First-principles data

tetragonal ordered CaCu2Sn1.5Ge0.5 (space group P-4m2, #115) / r²SCAN / average atomic basin volume of calcium from Bader analysis 14.7 Å³ / average atomic basin volume of copper from Bader analysis 17.6 Å³ / average atomic basin volume of tin from Bader analysis 26.3 Å³ / average atomic basin volume of germanium from Bader analysis 22.5 Å³
Y3RhPt2Zn2Sn (space group Amm2) / r²SCAN / average atomic basin volume of yttrium from Bader analysis 15.0 Å³ / average atomic basin volume of rhodium from Bader analysis 22.4 Å³ / average atomic basin volume of platinum from Bader analysis 28.2 Å³ / average atomic basin volume of zinc from Bader analysis 16.9 Å³ / average atomic basin volume of tin from Bader analysis 22.8 Å³